First-principles data

## α-P₃N₅ in C2/c, nitrogen monovacancy, crystallographic site 8f, atomic coordinates (0.13, 0.36, 0.19)
r²SCAN with HSE06 band edges results
remark: further charges may be stable
ZPL (h⁺ capture at q = -1): 2.54 eV
lattice reorganization energy λ (h⁺ capture, initial q = -1): 0.95 eV
average phonon energy ⟨ħω⟩ for hole trapping at a defect of charge -1: 80 meV
Huang–Rhys factor (lower bound) for hole capture in the -1 charge state: 11.9
classical hole capture barrier from the configuration coordinate diagram (initial charge -1): 0.66 eV
PL band maximum ħω_max for radiative capture of a VBM hole in charge state -1: 1.59 eV

## Tl2SiS3 in P-1, interstitial Si
r²SCAN+rVV10 with HSE06 band edges results
remark: further charges may be stable
0–0 transition energy for electron capture starting from charge state +2: 1.50 eV
lattice reorganization energy λ (e⁻ capture, initial q = +2): 0.33 eV
mean phonon energy ħω for electron capture at q = +2: 26 meV
lower bound on the Huang–Rhys factor S for electron capture in charge state +2: 12.9
classical barrier height Eb for radiationless electron capture at defect charge +2: 1.03 eV
PL peak position for radiative electron capture by the +2 charge state: 1.17 eV

## tetragonal NaLi₃SiO₄ in I4₁/a, sodium on the lithium site, crystallographic site 16f, atomic coordinates (0.03, 0.09, 0.56)
r²SCAN with HSE06 band edges results
0–0 transition energy for electron capture starting from charge state +1: 5.37 eV
lattice reorganization energy λ (e⁻ capture, initial q = +1): 1.55 eV
mean phonon energy ħω for electron capture at q = +1: 75 meV
lower bound on the Huang–Rhys factor S for electron capture in charge state +1: 20.6
classical barrier height Eb for radiationless electron capture at defect charge +1: 2.37 eV
PL peak position for radiative electron capture by the +1 charge state: 3.83 eV

## arsenopyrite FeAsS, sulfur-site chlorine
r²SCAN with HSE06 band edges results
ZPL (h⁺ capture at q = 0): 0.68 eV
lattice reorganization energy λ (h⁺ capture, initial q = 0): 0.15 eV
average phonon energy ⟨ħω⟩ for hole trapping at a defect of charge 0: 37 meV
Huang–Rhys factor (lower bound) for hole capture in the 0 charge state: 4.2
classical hole capture barrier from the configuration coordinate diagram (initial charge 0): 0.45 eV
PL band maximum ħω_max for radiative capture of a VBM hole in charge state 0: 0.52 eV